{"compound": "MgCaGe", "space_group": "Pnma, No. 62", "method": "r²SCAN+rVV10", "hole mass in the heaviest direction [mₑ]": 0.90, "holes' distance to the next band at their edge [eV]": 0.11, "electrons' least distance to the next band, among the states near their edge [eV]": 0.00, "holes' least distance to the next band, among the states near their edge [eV]": 0.06, "mean mass of the heavier carrier [mₑ]": 0.56, "contrast between the electrons' and the holes' directions": 18.6}
{"compound": "orthorhombic silver indium disulfide", "method": "r2SCAN", "hole mass in the heaviest direction [mₑ]": 1.90, "density-of-states mass of the holes [mₑ]": 1.36, "holes' distance to the next band at their edge [eV]": 0.07, "holes' least distance to the next band, among the states near their edge [eV]": 0.00}
{"compound": "ordered BSe0.5S0.5", "space_group": "P63mc, No. 186", "method": "r2SCAN", "hole mass in the heaviest direction [mₑ]": 2.17, "density-of-states mass of the holes [mₑ]": 1.27, "holes' distance to the next band at their edge [eV]": 0.76, "holes' least distance to the next band, among the states near their edge [eV]": 0.66, "limited density-of-states mass of the electrons [mₑ]": 3.31}
{"compound": "CrSeBr", "space_group": "P42/mmc", "method": "r2SCAN", "hole mass in the heaviest direction [mₑ]": 5.30, "holes' distance to the next band at their edge [eV]": 0.22, "electrons' least distance to the next band, among the states near their edge [eV]": 0.11, "holes' least distance to the next band, among the states near their edge [eV]": 0.05}
{"compound": "dicalcium diborate (Ca2B2O5)", "space_group": "P21/c, No. 14", "method": "r2SCAN", "remark": "or more", "hole mass in the heaviest direction [mₑ]": 50}